Calculated properties

According to r2SCAN+rVV10, CdPuCl$_{6}$ (C2/m, monoclinic) has a unit-cell volume (16 atoms) of 438.9 Å³.
According to r2SCAN meta-GGA, PtNi$_{2}$Ge$_{4}$ (R$\bar{3}$m, rhombohedral) has a unit cell volume (hexagonal axes) of 320.4 Å³ and a number of atoms in the cell of 21.
According to PET-OMat-S (machine-learned potential), CsAuC$_{2}$ (P4/mmm, tetragonal) has a cell volume (4 atoms) of 126.6 Å³ and a volume per atom of 31.66 Å³.
According to DFT (PBEsol), MgCr$_{3}$VS$_{8}$ (R3m, rhombohedral) has a unit cell volume (hexagonal axes) of 697.0 Å³ and a number of formula units Z of 3.
According to DFT (PBEsol), V3Re (Cmmm) has a unit-cell volume of 105.7 Å³, a number of formula units Z of 2 and a volume per atom of 13.21 Å³.
According to DFT (PBEsol), FeWP$_{2}$ (P$\bar{6}$m2, hexagonal) has a conventional cell volume (Z = 4) of 207.1 Å³ and a volume per atom of 12.94 Å³.
At the r2SCAN meta-GGA level, TaRu$_{2}$B$_{2}$ (P3$_{1}$, trigonal) shows a volume of the conventional unit cell (15 atoms) of 168.3 Å³.
At the r2SCAN meta-GGA level, hcp rhenium shows a unit cell volume (2 atoms) of 29.40 Å³ and a volume per atom of 14.70 Å³.
According to r2SCAN meta-GGA, NbCoPb (F$\bar{4}$3m, cubic) has a cell volume V of 217.9 Å³ and a number of formula units Z of 4.
According to SevenNet-0 (machine-learned potential), barium hexafluororhodate(IV) (BaRhF$_{6}$) (R$\bar{3}$m, rhombohedral) has a unit cell volume (hexagonal axes, Z = 3) of 365.5 Å³.
According to DFT (PBEsol), rubidium hydrosulfide (RbHS) (P2$_{1}$/m, monoclinic) has a conventional cell volume of 152.4 Å³ and a number of formula units Z of 2.
At the r2SCAN meta-GGA level, Nb2AlMo (Fm-3m) shows a volume of the unit cell (Z = 4) of 268.3 Å³.
According to r2SCAN meta-GGA, SrMg$_{2}$Zn$_{6}$ (Immm, orthorhombic) has a cell volume of 366.3 Å³ and a number of formula units Z of 2.
According to r2SCAN meta-GGA, In$_{2}$Al$_{5}$As$_{7}$ (I$\bar{4}$m2, tetragonal) has a volume of the conventional unit cell of 681.8 Å³, a number of formula units Z of 2 and a volume per atom of 24.35 Å³.
According to r2SCAN+rVV10, MgPdIn (P4/mbm) has a volume of the unit cell (Z = 4) of 232.9 Å³ and a volume per atom of 19.41 Å³.
According to DFT-LDA, tungsten diphosphide (WP$_{2}$) (P6$_{3}$/mmc, hexagonal) has a unit cell volume of 95.94 Å³ and a number of atoms in the cell of 6.
At the DFT-LDA level, Ga$_{2}$CO (P3m1, trigonal) shows a cell volume of 47.92 Å³ and a number of atoms in the cell of 4.
At the rVV10+U level, Ag$_{2}$UO$_{4}$ (I4/mmm, tetragonal) shows a volume of the unit cell of 224.6 Å³, a number of atoms in the cell of 14 and a volume per atom of 16.04 Å³.
According to GFN1-xTB (tight binding), CuPt-ordered GaAlAs$_{2}$ has a unit cell volume (hexagonal axes, 12 atoms) of 273.8 Å³.
According to r2SCAN meta-GGA, Ca$_{4}$Ti$_{4}$O$_{11}$ (Pm, monoclinic) has a unit cell volume of 224.6 Å³ and a number of atoms in the cell of 19.
At the DFT (PBEsol) level, cristobalite-type BPO4 (I-4) shows a unit cell volume of 128.3 Å³, a number of formula units Z of 2 and a volume per atom of 10.69 Å³.
At the DFT (PBEsol) level, Ta2N (P-31m) shows a cell volume V (Z = 3) of 117.9 Å³ and a volume per atom of 13.10 Å³.
According to DFT (PBEsol), Ge$_{18}$SnC$_{5}$ (P31m, trigonal) has a conventional cell volume of 438.9 Å³ and a number of formula units Z of 1.
According to r2SCAN meta-GGA, Zn4SeS3F4 (P1) has a cell volume V of 240.7 Å³, a number of atoms in the cell of 12 and a volume per atom of 20.06 Å³.